Calculated properties

Within r2SCAN+rVV10, trigonal CoTeSe (No. 156) is found to have an interband imaginary permittivity ε″ at 0.5 eV of 27, an interband imaginary permittivity ε″ at 0.75 eV of 25, an interband imaginary permittivity ε″ at 1 eV of 33, an interband imaginary permittivity ε″ at 1.25 eV of 21, an interband imaginary permittivity ε″ at 1.5 eV of 15 and an interband imaginary permittivity ε″ at 2 eV of 20.

Within r2SCAN, AgCdGaTe3 (Cc) is found to have an average volume per atom of 32.2 Å³ per atom.

rhombohedral Fr3(B12H12)Cl (No. 166) was studied in r2SCAN, where its nearest-neighbour B–H distance equals 1.20 Å, its nearest-neighbour Fr–H distance equals 3.15 Å and its nearest-neighbour H–Cl distance equals 3.55 Å.

monoclinic intermetallic Y2Sc5 (No. 12) was studied in r2SCAN, where its Drude plasma energy ħΩ_p equals 1.74 eV, its root-mean-square Fermi velocity equals 1.73 ×10⁵ m/s, its product of resistivity and mean free path equals 30.7 ×10⁻¹⁶ Ω m², its ωp,min equals 1.37 eV, its Drude plasma energy (maximum over directions) equals 2.18 eV and its figure of merit ρλ along the optimal transport axis equals 20.4 ×10⁻¹⁶ Ω m².